Calculated properties

Within Boltzmann equation in PET-MAD, on a structure that the potential relaxed and DFT didn't, Na1 O4 Rb2 Ta1 [No. 7] (temperature: 300) is found to have an average fractional linewidth Γ/ω at T = 300 K from the phonon BTE with an ML potential of 15.1 %.

Within Boltzmann equation in PET-MAD, on a structure that the potential relaxed and DFT didn't, Li3 O6 Sb1 Zn2 [No. 12] (temperature: 300) is found to have an average fractional linewidth Γ/ω at T = 300 K from the phonon BTE with an ML potential of 8.2 %.